Computed values

At the r²SCAN+rVV10 level, chalcopyrite CuInSe2 (space group I-42d) shows a Wulff shape elongation of 1.18, a flatness of the equilibrium crystal shape of 1, a proportion of the equilibrium particle surface occupied by the dominant facet type of 42 %, a weighted surface energy γ̄ (Wulff shape) of 0.57 J m-2, a formation energy at a particle size of 5 nm of -0.425 eV/atom and a Wadell sphericity of the Wulff polyhedron of 0.93.

According to r2SCAN, Co3Pd7 (space group C2/m) has a Wulff shape elongation of 1.021, a flatness of the equilibrium crystal shape of 1, a proportion of the equilibrium particle surface occupied by the dominant facet type of 36 %, a weighted surface energy γ̄ (Wulff shape) of 1.61 J m-2, a formation energy at a particle size of 5 nm of 0.190 eV/atom and a Wadell sphericity of the Wulff polyhedron of 0.93.

At the r2SCAN level, La2Sc2Si2O (space group I4/mmm, no. 139) shows a Wulff shape elongation of 1, a flatness of the equilibrium crystal shape of 1.52, a proportion of the equilibrium particle surface occupied by the dominant facet type of 35 %, a weighted surface energy γ̄ (Wulff shape) of 1.06 J m-2, a formation energy at a particle size of 5 nm of -1.375 eV/atom and a Wadell sphericity of the Wulff polyhedron of 0.90.

According to r2SCAN, SrPbAl4O2(BO3)4 (space group R-3) has a Wulff shape elongation of 1, a flatness of the equilibrium crystal shape of 2.11, a proportion of the equilibrium particle surface occupied by the dominant facet type of 59 %, a weighted surface energy γ̄ (Wulff shape) of 0.65 J m-2, a formation energy at a particle size of 5 nm of -2.780 eV/atom and a Wadell sphericity of the Wulff polyhedron of 0.78.

According to r2SCAN, Ti4NbC4 (space group I4/m, no. 87) has a Wulff shape elongation of 1, a flatness of the equilibrium crystal shape of 1.12, a proportion of the equilibrium particle surface occupied by the dominant facet type of 63 %, a weighted surface energy γ̄ (Wulff shape) of 2.01 J m-2, a formation energy at a particle size of 5 nm of -0.670 eV/atom and a Wadell sphericity of the Wulff polyhedron of 0.81.